Compound, Space group, Method, Result
Hg2SSe, R3m, Stillinger-Weber (force field), cell volume V (hexagonal axes) 318.7 Å³; number of formula units Z 3; volume per atom 26.56 Å³
SnCdCs₂, P4₂/m, r2SCAN+rVV10, unit cell volume (Z = 4) 742.2 Å³
TlPd3O4, Fm-3m, DFT-r2SCAN, unit cell volume (Z = 8) 890.2 Å³; volume per atom 13.91 Å³
SnHgTa₆, Pm3̄, SevenNet-l3i5 (machine-learned potential), cell volume V 150.8 Å³; number of formula units Z 1
KH2PO3S, Cm, LAK, volume of the conventional unit cell 224.9 Å³; number of formula units Z 2
BaMgThO4, Cmc21, DFT-r2SCAN, conventional cell volume 459.5 Å³; number of formula units Z 4
Ga₂Te₅, C2/m, r2SCAN+D3(BJ), cell volume 448.8 Å³; number of atoms in the cell 14
SnPtPd₂, P4/mmm, DFT-PBEsol, unit cell volume 63.17 Å³; number of formula units Z 1; volume per atom 15.79 Å³
HfS, P63/mmc, PET-MAD-S 1.6 (machine-learned potential), cell volume V 67.64 Å³; number of atoms in the cell 4
GaCoRuZr, F4̄3m, DFT-r2SCAN, unit cell volume 231.8 Å³; number of formula units Z 4
Sn₂Cd₂Mg₂Se₅S, Cm, DFT-r2SCAN, unit cell volume 558.1 Å³; number of formula units Z 2; volume per atom 23.25 Å³
SiGe, P63/mmc, GFN1-xTB (tight binding), unit-cell volume 74.35 Å³; number of formula units Z 2; volume per atom 18.59 Å³
Sr2Pb, Fm-3m, DFT-r2SCAN, volume of the unit cell 523.6 Å³; number of formula units Z 4; volume per atom 43.63 Å³
MgZn2-type Pb₂K, -, DFT-PBE, unit cell volume 440.2 Å³; number of formula units Z 4
IrRuLaB₂, I4̄m2, DFT-r2SCAN, unit-cell volume (10 atoms) 158.1 Å³
Al₃Ni₄Si, Im3̄m, DFT-r2SCAN, conventional cell volume 182.9 Å³; number of formula units Z 2